First-principles data

La2ScIr4As3 (P-4m2); r2SCAN meta-GGA; imaginary dielectric function ε2 (interband only) at 0.5 eV: 28; imaginary dielectric function ε2 (interband only) at 0.75 eV: 27; imaginary dielectric function ε2 (interband only) at 1 eV: 24; imaginary dielectric function ε2 (interband only) at 1.25 eV: 18; imaginary dielectric function ε2 (interband only) at 1.5 eV: 13; imaginary dielectric function ε2 (interband only) at 2 eV: 16
La4AgGa (P4/mcc); r2SCAN meta-GGA; imaginary dielectric function ε2 (interband only) at 0.5 eV: 103; imaginary dielectric function ε2 (interband only) at 0.75 eV: 72; imaginary dielectric function ε2 (interband only) at 1 eV: 52; imaginary dielectric function ε2 (interband only) at 1.25 eV: 43; imaginary dielectric function ε2 (interband only) at 1.5 eV: 32; imaginary dielectric function ε2 (interband only) at 2 eV: 21
Hf3ZnO (Cmcm); r2SCAN meta-GGA; imaginary dielectric function ε2 (interband only) at 3 eV: 13; imaginary dielectric function ε2 (interband only) at 5 eV: 6.2
Pd15Ga4Bi (P4/mmm); r2SCAN meta-GGA; imaginary dielectric function ε2 (interband only) at 0.5 eV: 53; imaginary dielectric function ε2 (interband only) at 0.75 eV: 34; imaginary dielectric function ε2 (interband only) at 1 eV: 32; imaginary dielectric function ε2 (interband only) at 1.25 eV: 39; imaginary dielectric function ε2 (interband only) at 1.5 eV: 41; imaginary dielectric function ε2 (interband only) at 2 eV: 31